HSE06 run on AuAsOS (No. 4), O on the S site (OS), 2a site at (0.22, 0.2, 0.81) finished: transition level above valence band (0/-2) = 2.30 eV, transition level below conduction band (0/-2) = 0.57 eV
r²SCAN+rVV10 with HSE06 band edges run on Bi₂Se₂S (No. 160), native S interstitial (Sᵢ) finished: transition level above valence band (+4/+3) = 0.23 eV, transition level below conduction band (+4/+3) = 0.88 eV
HSE06 run on Dy2OS2 (Pnma), N on S's site, site 4c at 0.4 0.25 0.01 (remark: further charges may be stable; 4f levels left out) finished: transition level above valence band (0/-1) = 0.75 eV, transition level below conduction band (0/-1) = 2.38 eV
r²SCAN+rVV10 with HSE06 band edges run on CaAs (No. 189), As monovacancy (VAs), Wyckoff position 4h (1/3, 2/3, 0.22) finished: transition level above valence band (+1/0) = 0.32 eV, transition level below conduction band (+1/0) = 0.07 eV
HSE06 run on non-crystalline Nb–O (28.6 at.% Nb and 71.4 at.% O), Nb-site Ga (GaNb), site average (remark: this method failed its lab check; a learned potential made the glass) finished: transition level above valence band (0/-1) = 2.47 eV, transition level below conduction band (0/-1) = 1.84 eV, transition level above valence band (-1/-2) = 1.16 eV, transition level below conduction band (-1/-2) = 3.15 eV, transition level above valence band (0/-2) = 1.81 eV, transition level below conduction band (0/-2) = 2.50 eV
r²SCAN+rVV10 with HSE06 band edges run on Rb₂AgNbS₄ (No. 70), Rb-site Ba (BaRb) (remark: further charges may be stable) finished: transition level above valence band (+1/0) = 2.29 eV, transition level below conduction band (+1/0) = 0.84 eV
r²SCAN with HSE06 band edges run on Y₂ScInS₆ (No. 146), Sc-site Mn (MnSc) finished: transition level above valence band (+3/+1) = 0.55 eV, transition level below conduction band (+3/+1) = 2.10 eV, transition level above valence band (+1/0) = 0.92 eV, transition level below conduction band (+1/0) = 1.72 eV, transition level above valence band (0/-1) = 1.04 eV, transition level below conduction band (0/-1) = 1.60 eV
HSE06 run on hafnium titanate (No. 2), Hf-site Ce (CeHf) finished: transition level above valence band (+2/0) = 0.64 eV, transition level below conduction band (+2/0) = 4.31 eV, transition level above valence band (0/-1) = 3.28 eV, transition level below conduction band (0/-1) = 1.67 eV
HSE06 run on Ag₂CdGeTe₂Se₂ (No. 5), Se-site F (FSe) (remark: further charges may be stable) finished: transition level above valence band (+1/-1) = 0.77 eV, transition level below conduction band (+1/-1) = 0.03 eV
r²SCAN with HSE06 band edges run on Ga₂SiSe (No. 122), Si-site N (NSi) finished: transition level above valence band (+1/-1) = 1.23 eV, transition level below conduction band (+1/-1) = 0.52 eV
HSE06 run on CdIn₄As₄Se (No. 160), As-site C (CAs), 3a site at (0, 0, 0.25) finished: transition level above valence band (0/-1) = 0.04 eV, transition level below conduction band (0/-1) = 0.39 eV
HSE06 run on barium zinc fluoride (No. 36), native F interstitial (Fᵢ) finished: transition level above valence band (0/-1) = 1.12 eV, transition level below conduction band (0/-1) = 6.02 eV
r²SCAN+rVV10 with HSE06 band edges run on Hg₃ZnS₄ (No. 215), S on the Hg site (SHg) finished: transition level above valence band (+2/+1) = 0.16 eV, transition level below conduction band (+2/+1) = 0.88 eV, transition level above valence band (+1/0) = 0.55 eV, transition level below conduction band (+1/0) = 0.50 eV
r²SCAN with HSE06 band edges run on beta-potassium carbonate, Li interstitial defect (Liᵢ) (remark: further charges may be stable) finished: transition level above valence band (+1/0) = 4.98 eV, transition level below conduction band (+1/0) = 0.81 eV
r2SCAN run on wurtzite gallium nitride (No. 186), Fe–As defect pair (FeGa–AsN) finished: transition level above valence band (+2/+1) = -0.10 eV, transition level above valence band (+1/0) = 0.94 eV, transition level above valence band (0/-1) = 2.34 eV
HSE06 run on K2GeF6 (P-3m1), interstitial F finished: transition level above valence band (+1/0) = 1.14 eV, transition level below conduction band (+1/0) = 7.61 eV, transition level above valence band (0/-1) = 4.13 eV, transition level below conduction band (0/-1) = 4.61 eV
HSE06 run on SrCuSF (No. 129), S-site Cl (ClS) finished: transition level above valence band (+1/-1) = 2.22 eV, transition level below conduction band (+1/-1) = 0.65 eV
DD-RSH-CAM run on HgZnTe₂ (No. 115), Te on the Zn site (TeZn) (remark: further charges may be stable) finished: transition level above valence band (+2/+1) = 0.11 eV, transition level below conduction band (+2/+1) = 1.15 eV, transition level above valence band (+1/0) = 0.32 eV, transition level below conduction band (+1/0) = 0.93 eV
r2SCAN run on amorphous La2O3, Si on La's site, mean over sites (remark: the same calculation in HSE06 failed its lab check; a learned potential made the glass) finished: transition level above valence band (+1/0) = 3.24 eV, transition level above valence band (0/-1) = 3.44 eV, transition level above valence band (+1/-1) = 3.34 eV
HSE06 run on BaMoO₃(SeO₃) (No. 14), O-site Cl (ClO), at (0.49, 0.15, 0.33) on a 4e lattice site finished: transition level above valence band (+1/-1) = 3.05 eV, transition level below conduction band (+1/-1) = 1.37 eV
r²SCAN with HSE06 band edges run on YGG (yttrium gallium garnet), native Y interstitial (Yᵢ) finished: transition level above valence band (+1/0) = 5.32 eV, transition level below conduction band (+1/0) = 0.03 eV
HSE06 run on Ga2TeSe2 (I41md), F on Se's site finished: transition level above valence band (+1/-1) = 1.37 eV, transition level below conduction band (+1/-1) = 1.15 eV
HSE06 run on LiGeSe₂ (No. 2), Se-site Br (BrSe), 2i site at (0.26, 0.66, 0.07) finished: transition level above valence band (+1/-1) = 1.43 eV, transition level below conduction band (+1/-1) = 0.63 eV
r²SCAN+rVV10 with HSE06 band edges run on InAl₂As₃ (No. 9), As on the In site (AsIn) finished: transition level above valence band (+2/+1) = 0.42 eV, transition level below conduction band (+2/+1) = 1.62 eV, transition level above valence band (+1/0) = 0.86 eV, transition level below conduction band (+1/0) = 1.18 eV, transition level above valence band (0/-1) = 1.93 eV, transition level below conduction band (0/-1) = 0.10 eV